Calculated properties

r²SCAN run on monoclinic NiNb₂O₆ (C2/m, #12) finished: largest atomic spin magnetic moment = 1.693 μB
r²SCAN run on monoclinic Fe₃Ni₆Ir (P2₁/m, #11) finished: DOS(EF) (with SOC) = 0.69 per eV per atom, SOC-corrected cohesive energy = 4.83 eV/atom
HSE06 run on C13H17NO4S (P21) finished: calculated bandgap energy = 5.3 eV
r²SCAN run on LaMg3Al2 (Immm) finished: lanthanum electric field gradient (Vzz) = 12.3 ×10²¹ V/m², La quadrupolar asymmetry parameter ηQ = 0.07, magnitude of the La quadrupole coupling constant = 61.2 MHz, La NQR frequency ν_NQR (highest line) = 13.1 MHz
HSE06 run on triclinic V₃S₅ (P-1, #2) finished: calculated spin-resolved band gap (one channel) = 1.36 eV
r²SCAN run on cubic In₃SeS₃ (I-43m, #217) finished: bulk modulus K = 54 GPa
r²SCAN run on Sr3Pd4Sn4 (C2/m) finished: PDOS(EF) of strontium 4d orbitals per eV per atom of Sr = 0.36, PDOS(EF) of palladium 4d orbitals per eV per atom of Pd = 0.24, PDOS(EF) of tin 5s orbitals per eV per atom of Sn = 0.032, PDOS(EF) of tin 5p orbitals per eV per atom of Sn = 0.62
r²SCAN run on tetragonal Nb₃S (I-42m, #121) finished: Nb–S nearest-neighbor distance = 2.50 angstrom
HSE06 run on La2NiC2 (I4/mmm) finished: frequency of the lowest Γ-point optical mode (negative values denote imaginary frequencies) = 77.55 cm⁻¹
r²SCAN run on NiPtCuSn (Pmmm) finished: interband ε2 at 0.5 eV = 31, interband ε2 at 0.75 eV = 20, interband ε2 at 1 eV = 18, interband ε2 at 1.25 eV = 22, interband ε2 at 1.5 eV = 22, interband ε2 at 2 eV = 21
r²SCAN+rVV10 run on orthorhombic Tl₃Cd₂I₇ (Pbam, #55) finished: elastic modulus c11 = 22.6 GPa, elastic modulus c12 = 10.4 GPa, elastic modulus c13 = 12.3 GPa, elastic modulus c22 = 27.3 GPa, elastic modulus c23 = 17.2 GPa, elastic modulus c33 = 29.6 GPa
PBEsol run on orthorhombic Mg₂CrSO₈ (Amm2, #38) (remark: doubtful) finished: electron effective mass = 2.65 m0